First-principles data

According to PBEsol, the neutral H interstitial in gadolinium pyrosilicate (Gd2Si2O7) (C2/m, monoclinic) (supercell size: 33 atoms) has a max. displacement of host atoms of 0.217 Å. At the r2SCAN level, MgFeCrO4 (Imma, orthorhombic) shows a max. atomic moment of 3.92 μ_B, a saturation magnetisation μ_0M_s of 0.32 T and a magnetic energy difference ΔE = E_other − E_FM (lowest-energy other order) of -63 meV per magnetic atom. According to r2SCAN, Ca2Pt3InSi4 (P-4m2, tetragonal) has a bulk modulus K of 122 GPa. According to r2SCAN, HfFeSb (F-43m) has an average atomic basin volume of hafnium from Bader analysis of 15.5 Å3, an average atomic basin volume of iron from Bader analysis of 15.7 Å3 and an average atomic basin volume of antimony from Bader analysis of 26.2 Å3. According to r2SCAN, Nb4Mo3Ru (Pmmm, orthorhombic) has a plasma frequency of 6.0 eV, a Fermi-surface rms of the electron group velocity of 0.66 ×10⁶ m/s, a N_↑(E_F) + N_↓(E_F) of 0.52 per eV per atom, an electron-phonon interaction constant λ_el-ph of 0.30, an electron–phonon transport coupling constant λ_tr of 0.27 and an energy below which phonons contribute 50% of the transport coupling constant λ_tr of 24 meV. According to r2SCAN, Zn3Al2Ge3P8 (P-4, tetragonal) has a volume of 20 Å³/atom. At the r2SCAN + SOC level, electron transport in Sc2Ir5SiB2 (P4/mbm, tetragonal) (remark: The undoped crystal's own electrons and holes change the coefficient by 10 μV/K or more up to 10²¹ per cm³ at 300 K, up to 10²¹ at 600 K and up to 10²¹ at 900 K, and the second set's often at heavier doping and lower temperature too. Those values hang on the overlap, and on giving electrons and holes the same relaxation time. r2SCAN can close a real gap. HSE06 gives these bands no gap) shows a S at carrier concentration 1e+18 cm⁻³ and T = 900 K of -53 μV/K, a S at carrier concentration 1e+19 cm⁻³ and T = 900 K of -53 μV/K, a S at carrier concentration 1e+20 cm⁻³ and T = 900 K of -52 μV/K and a S at carrier concentration 1e+21 cm⁻³ and T = 900 K of -44 μV/K. At the r2SCAN+rVV10 shifted to the HSE06 gap level, Tl3Bi2ScTe6 (C2/m, monoclinic) shows a static index of refraction (electronic only) of 4.09, an electronic contribution to the dielectric constant of 16.7, a n(589 nm) of 6.68, a long-wavelength refractive-index anisotropy of 0.010, a birefringence (λ = 589 nm) of 0.877 and a direct-transition absorption onset at α = 1 × 10⁴ cm⁻¹ of 1.38 eV. According to r2SCAN, Ti3SiN (Cmcm, orthorhombic) has a mean net atomic charge of Ti from Bader analysis of 1.26 e, a mean net atomic charge of Si from Bader analysis of -1.88 e and a mean net atomic charge of N from Bader analysis of -1.89 e. According to r2SCAN+rVV10 shifted to the HSE06 gap, CsLiPuBr6 (P-31c, trigonal) has a static index of refraction (electronic only) of 1.78, an electronic contribution to the dielectric constant of 3.18, a n(589 nm) of 1.88, a long-wavelength refractive-index anisotropy of 0.058, a birefringence (λ = 589 nm) of 0.128 and a direct-transition absorption onset at α = 1 × 10⁴ cm⁻¹ of 2.28 eV. At the r2SCAN-L level, LaAg5Te4 (C2/m, monoclinic) shows a CBM effective mass of 0.05 m_0. At the r2SCAN level, Sr2PtSn3 (Cm) shows a 450 nm reflectance of 52 %, a 550 nm reflectance of 55 %, a 633 nm reflectance of 53 % and a 650 nm reflectance of 52 %. According to r2SCAN, Sc5Th2Zr3C3N7 (Cm, monoclinic) has an E_form of -1.6 eV per atom. At the HSE06 level, Ge2TiSe2Te2 (C2/m, monoclinic) (cell parameters taken from Ge2SnSe2Te2) (remark: doubtful: a control may not isolate what it is meant to, or may not be quite as described) shows a calculated direct band gap of 0.601 eV. At the r2SCAN level, BaAs3 (P21/c, monoclinic) shows an E_form of -0.8 eV per atom. At the r2SCAN level, FeNi2AuN (P4/mmm) shows a D_calc of 11.3 g/cc. According to r2SCAN, monoclinic strontium aluminate has a percentage lattice strain Δa/a at 1% volume dilatation of 0.20, a per cent change in b-axis length for a unit-cell volume change of 1 per cent of 0.36 and a percent expansion of the c axis for 1% volume expansion of 0.43. At the r2SCAN level, Ta5Nb (Cmmm, orthorhombic) shows a 450 nm reflectance of 44 %, a 550 nm reflectance of 37 %, a 633 nm reflectance of 53 % and a 650 nm reflectance of 59 %. At the r2SCAN level, Ir5Pt (P4/mmm, tetragonal) shows an unscreened intraband plasma energy of 8.54 eV, a smallest principal Drude plasma energy ħω_p of 7.76 eV, a quasi-static Q_LSPR (−ε_1/ε_2) at 633 nm of 0.74, a fraction of incident sunlight absorbed by an opaque specimen of 20 %, a visible transmittance T_vis at a film thickness of 10 nm of 10 % and a width of the hyperbolic region of 0.00 eV. At the r2SCAN level, YAcWO6 (P312) shows an ab-plane effective electron mass of 4.7 m_0 and an electron effective mass along c of 1.6 m_0. According to r2SCAN+rVV10, USn2Se4 (Pbam, orthorhombic) has a 300 K effective density of valence-band states N_V of 2.3e+20 cm⁻³, a separation of the two highest valence bands in the VBM spin channel of 0.00 eV and a separation of the valence-band edges of the two spin channels of 0.34 eV. At the r2SCAN+rVV10 level, Tl2PmYSe4 (P2/m, monoclinic) shows a number of electrons in occupied 6s states per Tl atom of 1.9, an occupied Tl 6s band centre relative to the VBM of -4.93 eV, a number of electrons in occupied 6p states per Tl atom of 0.9, a number of electrons in occupied 5d states per Pm atom of 1.8, a number of electrons in occupied 4d states per Y atom of 1.7 and a number of electrons in occupied 4p states per Se atom of 4.7. According to r2SCAN, Rb4AlGa3Si2Ge2 (Imm2, orthorhombic) ([001] axis strained uniaxially by +0.8%) has a cell parameter a of 4.221 Å, a b-axis length of 23.14 Å, a lattice constant c of 7.378 Å, a D_calc of 3.592 g/cc, a mean distance to the closest neighbouring atom of 2.887 Å and a smallest first-neighbour distance of rubidium of 3.775 Å. At the HSE06 level, the Al-B pair (Al_Si–B_Si) in α-quartz silica (P3221, trigonal) (remark: the host may rearrange around Al_Si–B_Si(+1); shallow levels aren't counted) shows a q_max (most positive stable charge) of 1 e. According to r2SCAN with HSE06 band edges, HfSi on ZnO(10-10) (remark: this method failed its lab check) has a Schottky barrier to the conduction band of -0.20 eV and a Schottky barrier to the valence band of 2.70 eV. According to r2SCAN shifted to the HSE06 gap, EuI2·2H2O (C2/c, monoclinic) has a direct-transition absorption onset at α = 1 × 10⁴ cm⁻¹ of 4.04 eV, a calculated absorption edge offset above E_g of 0.50 eV, a direct-transition absorption onset at α = 10 × 10⁴ cm⁻¹ of 4.47 eV, an α at 589 nm (direct transitions only) of 0.00 per μm and an ideal PCE at 0.5 μm absorber thickness (direct transitions only) of 0.0 %. At the r2SCAN+U level, tapiolite iron(II) tantalate(100) surface (terminated by 2 O over O) shows a tensile surface stress τ averaged over in-plane directions of -1.2 N/m. At the r2SCAN level, Sc4Pt3In (P4/mmm, tetragonal) shows a bulk resistivity times mean free path along the axis where the product is largest of 13.4 ×10⁻¹⁶ Ω m². At the BEEF-vdW level, a neutral Pt-on-Sb antisite (site 2 of 3) in Sr2PtNi3Sb4 (P-4m2) (30-atom cell, from the pure elements) (remark: doubtful: it includes the strain energy of another functional's geometry) shows a formation enthalpy of 0.1 eV. According to M06-SX, SrSn3Ti4O12 (Amm2, orthorhombic) ([010] axis strained uniaxially by -0.5%) has a calculated direct band gap of 2.826 eV. At the r2SCAN level, NaCaMgSbSe (P3m1, trigonal) shows a D_calc of 3.55 g/cc, an energy relative to competing phases of 100 meV atom⁻¹ and a cohesive energy of the solid of 3.21 eV per atom. According to r2SCAN, Mg2MnIr5B2 (P4/mbm, tetragonal) has a mean net atomic charge of Mg from Bader analysis of 1.66 e, a mean net atomic charge of Mn from Bader analysis of 0.87 e, a mean net atomic charge of Ir from Bader analysis of -0.89 e and a mean net atomic charge of B from Bader analysis of 0.14 e.